Computed values

Q: What does r2SCAN+rVV10 give for trigonal Bi2Pb5S6Se2 (#164)?
A: The theoretical direct band gap is 0.62 eV and the bandgap calculated with spin–orbit coupling (SOC) is 0.15 eV.

Q: What does Boltzmann equation in r2SCAN+U give for monoclinic CuNaO2 (#12) (temperature: 300)?
A: The average lattice thermal conductivity at room temperature from the Boltzmann transport equation with r2SCAN+U is 18.55 W m-1 K-1, the smallest principal value of the r2SCAN+U lattice thermal conductivity tensor at room temperature is 5.91 W m-1 K-1, the ratio of the largest to the smallest principal lattice thermal conductivity at room temperature in r2SCAN with a Hubbard U correction is 6.8, the mean relative phonon linewidth at room temperature (r2SCAN+U) is 1.8 % and the relative contribution of phonon coherences to the lattice thermal conductivity at room temperature (BTE, r2SCAN+U) is 1.14 %.